Calculated properties

Calculations on uzonite (As4S5) with rVV10 yield a unit-cell volume (18 atoms) of 458.1 Å³.
With LDA, we obtain for Pb2SSe2Te (P3m1, No. 156) (remark: doubtful: this method may have relaxed the cell to another structure than the given one) a unit-cell volume of 157.8 Å³ and a number of formula units Z of 1.